Sr4SbBiO (I4mm)
functional: MACE-MPA-0+D3(BJ) (machine-learned potential)
unit-cell volume: 424.4 Å³
number of atoms in the cell: 14

ZnSiP2 (Cm)
functional: r²SCAN
unit-cell volume: 303.6 Å³
number of formula units Z: 4

NbW (Cmmm)
functional: r²SCAN
unit-cell volume: 67.00 Å³
number of atoms in the cell: 4
volume per atom: 16.75 Å³

Hf5Sc3In (Fmm2)
functional: MACE-MPA-0 (machine-learned potential)
unit-cell volume: 809.9 Å³
number of formula units Z: 4